Compound	Space group	System	Method	Remark	Total magnetic moment per atom [μB per atom]
K2InPuF8	I-4m2	-	DFT-r2SCAN	-	0.42
inverse trirutile Cr₂WO₆	-	-	DFT-r2SCAN	-	0.00
indium niobium telluride InNbTe₃	Pc	-	r2SCAN+rVV10	-	0.00
manganese silicide Mn₃Si	Fm-3m	-	DFT-HSE06	-	0.93
calcium yttrium bismuth selenide Ca₃Y₃Bi₂Se₄	P-3m1	-	rev-vdW-DF2	-	0.00
intermetallic ScHfAg₄	P4/mmm	-	DFT-r2SCAN	-	0.00
intermetallic TiFeNiSn	F-43m	-	DFT-r2SCAN	-	0.00
CeSiO4	I41/amd	-	r2SCAN0	-	0.00
magnesium mercury sulfide MgHgS₂	P-4m2	-	DFT-HSE06	-	0.00
MoCoIr2	Cmcm	-	DFT-r2SCAN	-	0.00
LiCrS2	P-3m1	on the lattice of LiCrSe2	PBEsol+SOC	-	0.75
C20H16Br4FeS8Se8	P-1	-2.4% biaxial strain in the (010) plane, other dimensions held	DFT (LDA)	-	0.08
tantalum manganese telluride TaMnTe₂	P2₁/c	2D form, 1 layer	DFT (LDA)	-	0.14
copper chromium vanadium oxide Cu₇Cr₈VO₃₂	P-1	-	r2SCAN+U	the magnetic order is undecided	0.08
CaCoAgGe2	F222	-	DFT-r2SCAN	-	0.35
intermetallic PtNi₅	P-62m	-	DFT-r2SCAN	-	0.68
vanadium tin selenide V₂Sn₃Se₁₀	P-3m1	-	DFT (LDA)	-	0.15
HgGa₄Sb₄Te	R3m	-	DFT-r2SCAN	-	0.00
AgMgMnCl6	P-31c	-	r2SCAN+U	-	0.44
La₈PdTa₆WO₃₂	P1	-	r2SCANh	-	0.00
nickel cobalt tin oxide NiCo₂SnO₆	P-1	-	r2SCAN+U+rVV10	the magnetic order is undecided	0.05
cadmium zinc beryllium telluride CdZnBe₂Te₄	Pmn2₁	-	r2SCAN+rVV10	-	0.00
V₂OF₅	C2	-3.6% biaxial strain in the (001) plane, other dimensions held	DFT-r2SCAN	-	0.38
scandium aluminum selenide Sc₃Al₄Se	P4/mmm	-	DFT-r2SCAN	-	0.00